First-principles data

orthorhombic perovskite lanthanum vanadite, O-site P (5-fold site), substitution level 1/24 | DFT (PBEsol) (remark: not the ground state) | substitution energy: 6.0 eV
monoclinic Ag<sub>2</sub>TeS<sub>2</sub>Se (Cc), Te-site Bi, substitution level 1/8 | HSE06 hybrid DFT (remark: doubtful: the cell isn't fully relaxed) | substitution energy: 0.4 eV
orthorhombic silica (Ibam), Si-site Be (site 2 of 2), substitution level 1/12 | HSE06 hybrid DFT | substitution energy: 7.2 eV
orthorhombic ZnGa<sub>2</sub>SnN<sub>4</sub> (Pmm2), Sn-site vanadium, substitution level 1/4 | DFT-LDA (remark: doubtful: it includes the strain energy of another functional's geometry) | substitution energy: -1.7 eV
monoclinic In<sub>3</sub>Al<sub>4</sub>P<sub>6</sub>As (Cm), Al-site Pb (site 3 of 4), substitution level 1/12 | r2SCAN+rVV10 | substitution energy: 2.3 eV
Tl2BiAsTe4 (P2/m), Sn substituting for As, 1 in 4 | HSE06 hybrid DFT | substitution energy: -0.6 eV
α-copper indium diselenide, In-site Li, substitution level 1/10 | DFT (PBEsol) | substitution energy: -0.3 eV
pseudobrookite-type aluminum titanate, Ti-site Ca, substitution level 1/6 | SevenNet-0+D3(BJ) (machine-learned potential) | substitution energy: 4.9 eV
RhGa4Al (I4/mcm), Sn substituting for Al, 1 in 4 | DFT-LDA (remark: doubtful: it includes the strain energy of another functional's geometry) | substitution energy: 0.8 eV
trigonal TiNbMo (P3m1), Mo-site Mn, substitution level 1/9 | DFT (PBEsol) | substitution energy: 0.2 eV
tetragonal Ru<sub>3</sub>CoAl<sub>4</sub> (P4/mmm), Co-site Pt, substitution level 1/4 | r2SCAN meta-GGA | substitution energy: -1.5 eV
A15 V<sub>3</sub>Sb (Pm-3n), Sb-site Ga, substitution level 1/8 | HSE06 hybrid DFT | substitution energy: 0.4 eV
trigonal SrLaCu<sub>2</sub>As<sub>2</sub> (P-3m1), Sr-site Sc, substitution level 1/4 | HSE06 hybrid DFT | substitution energy: 1.1 eV
monoclinic Ta<sub>3</sub>MoAs<sub>4</sub>P<sub>4</sub> (Cm), Ta-site Pb (next to 5 As, 3 P and 3 Ta), substitution level 1/9 | PET-OMat-S (machine-learned potential) | substitution energy: 3.7 eV
hexagonal Rh<sub>2</sub>Al<sub>5</sub> (P6<sub>3</sub>/mmc), Rh-site Pt (9-fold site), substitution level 1/8 | DFT (PBEsol) | substitution energy: 0.1 eV
SrAuSbSe3 (P21/m), Na substituting for Sr, 1 in 4 | DFT (PBEsol) | substitution energy: 2.4 eV
rhombohedral InAl<sub>3</sub>P<sub>3</sub>Sb (R3m), Al-site Zn (next to 4 P), substitution level 1/12 | optPBE-vdW | substitution energy: 0.8 eV
monoclinic PdNi<sub>4</sub>Cu<sub>3</sub> (P2/c), Cu-site Au (site 1 of 2), substitution level 1/12 | r2SCAN meta-GGA | substitution energy: 0.2 eV
orthorhombic Cu<sub>2</sub>InAlO<sub>4</sub> (Pmma), Cu-site Mg (site 1 of 2), substitution level 1/8 | HSE06 hybrid DFT (remark: doubtful: it includes the strain energy of another functional's geometry) | substitution energy: -0.5 eV
tetragonal Ti<sub>3</sub>Ta<sub>2</sub>NbRu<sub>6</sub> (P4mm), Ta-site W (site 2 of 2), substitution level 1/4 | SevenNet-l3i5 (machine-learned potential) | substitution energy: 0.8 eV
monoclinic Nb<sub>2</sub>CoSi<sub>2</sub> (C2/m), Co-site Fe, substitution level 1/6 | r2SCAN meta-GGA | substitution energy: 0.6 eV
orthorhombic Y<sub>6</sub>PdCu<sub>5</sub> (Cmmm), Cu-site Mn (site 2 of 3), substitution level 1/15 | DFT-LDA (remark: doubtful: it includes the strain energy of another functional's geometry) | substitution energy: 1.7 eV
orthorhombic copper zinc germanium sulfide, S-site Si (site 1 of 3), substitution level 1/16 | HSE06 hybrid DFT (remark: doubtful: it includes the strain energy of another functional's geometry) | substitution energy: 2.9 eV
tetragonal BaZn<sub>6</sub>Si<sub>2</sub> (P4/mmm), Zn-site Cd (12-fold site), substitution level 1/24 | r2SCAN meta-GGA | substitution energy: 0.1 eV
monoclinic CuAs<sub>7</sub>PS<sub>7</sub>Br (P2<sub>1</sub>/c), Br-site Cl, substitution level 1/4 | optB88-vdW (remark: doubtful: it includes the strain energy of another functional's geometry) | substitution energy: -0.2 eV
L21 Co<sub>2</sub>FeAl, Fe-site Zn, substitution level 1/8 | PET-OMat-S (machine-learned potential) | substitution energy: 0.3 eV
stannite-type SnHgCu₂Te₄, Pd incorporated on the Cu sublattice, 1/8 substitution | r2SCAN meta-GGA | substitution energy: 0.2 eV
rhombohedral potassium niobate (R3m), Nb-site Zn, substitution level 1/7 | DFT (PBEsol) (remark: doubtful) | substitution energy: 10.2 eV
PdTeI (P42/mmc), Br substituting for Te, 1 in 8 | r2SCAN+SOC (remark: doubtful: it includes the strain energy of another functional's geometry) | substitution energy: 0.1 eV
BaGe2 (Pnma), Sr substituting for Ba (9-fold site), 1 in 16 | DFT (PBEsol) | substitution energy: 0.1 eV
tetragonal Mg<sub>2</sub>RuPt<sub>9</sub> (P4/mmm), Pt-site Ag (site 3 of 4), substitution level 1/18 | r2SCAN meta-GGA | substitution energy: 0.7 eV
tetragonal Ir<sub>2</sub>ZnAl (P4/mmm), Ir-site Cu, substitution level 1/16 | PET-OMat-S (machine-learned potential) | substitution energy: 0.5 eV